Task: estimate the DFT-PBEsol result for ScKPo2 (space group P6_3/mmc).
Answer: volume of the unit cell (Z = 2) 271.0 Å³

Task: estimate the DFT-PBEsol result for ordered Mg0.5Cd0.25Hg0.25Se (space group Cm).
Answer: unit-cell volume 436.1 Å³ and number of atoms in the cell 16

Task: estimate the PBEsol+D3 result for arsenic sulfoiodide (space group P2_1/m).
Answer: unit-cell volume (Z = 2) 166.3 Å³ and volume per atom 27.71 Å³

Task: estimate the DFT-r2SCAN result for ordered CsRb0.5Li0.5S (space group P2_1/m).
Answer: unit cell volume 405.1 Å³, number of atoms in the cell 12 and volume per atom 33.76 Å³